Calculated properties

At the r2SCAN+rVV10 with HSE06 band edges level, Pd(001) bonded to Ta3N5(011) shows an electron barrier of 0.59 eV.
At the r2SCAN with hybrid band edges level, amorphous HfMgO3 on 4H-SiC (remark: a learned potential made the glass; this method failed a lab check: barrier for electrons) shows an electron barrier of 0.635 eV.
At the r2SCAN with HSE06 band edges level, VB on CdZnTe2(001) (remark: this method failed its lab check) shows an electron barrier of 0.53 eV and a hole barrier of 0.95 eV.
According to r2SCAN+rVV10 with HSE06 band edges, the HoHg(110)/Cu2O(110) contact (remark: this method failed a lab check: a barrier's change between two metals on one substrate; 4f levels left out) has an electron barrier of 0.700 eV and a hole barrier of 1.25 eV.